Calculated properties

1. L12 FePd₃ (311), 5.8 Å slab: AM05 (remark: doubtful: it includes the strain energy of another functional's geometry) surface formation energy 2.11 J/m²
2. anti-ThCr2Si2-type La₂BiO₂: r2SCAN lowest ω_opt(Γ) (< 0 if imaginary) 59.33 cm^-1
3. orthorhombic NiPd₆Cu₂ [Fmmm]: r2SCAN cell volume per atom 13.8 Å^3/atom
4. hexagonal Ca₂Pd [P6̄2m], interstitial hydrogen atom: r2SCAN Eb of one added H atom 0.48 eV, effective volume of one added hydrogen atom 2.3 Å^3, difference in total cell magnetic moment (with minus without one interstitial H atom) 0.00 Bohr magnetons
5. hexagonal WRu₇ [P6̄m2]: r2SCAN (remark: without LO-TO splitting) top zone-centre optical mode 246 cm^-1
6. tetragonal TiMnCo₆ [P4/mmm]: BEEF-vdW (remark: doubtful) cell volume per atom 11.6 Å^3/atom
7. tetragonal BaHfN₂ [P4/nmm], nitrogen interstitial: r2SCAN with HSE06 band edges (remark: further charges may be stable) zero-phonon line for electron capture in charge state +1 1.18 eV, relaxation energy for electron capture in charge state +1 0.55 eV, mean phonon energy ħω for electron capture at q = +1 89 meV, peak photon energy emitted if electron capture by the +1 charge state is radiative 0.63 eV, free-to-bound emission linewidth at 300 K (electron capture in charge state +1) 0.54 eV
8. Fe3S8 [R-3]: r2SCAN cell volume per atom 15.0 Å^3/atom
9. trigonal CaMgBe₂H₈ [P3̄]: r2SCAN basal-plane hole effective mass 2.3 m₀, hole effective mass along c 1.4 m₀
10. Sr7H12Br2 [P-6]: HSE06 calculated smallest direct gap 4.94 eV, calculated energy gap including spin-orbit interaction 4.76 eV
11. Ca2ThSi8O20 [I422]: r2SCAN formation energy relative to the convex hull 0.0 meV per atom, cohesive energy per atom 6.59 eV atom⁻¹, ρ 3.38 g cm⁻³, DFT+SOC formation energy -3.222 eV atom⁻¹ [experimental value: density = 3.36 g/cm³ (ekanite, single crystal, calculated from X-ray cell)]
12. monoclinic RbTc(PO₄)₂ [C2/m]: r2SCAN first-neighbor distance r(P–O) 1.48 Å, first-neighbor distance r(Tc–O) 1.93 Å, first-neighbor distance r(Rb–O) 2.95 Å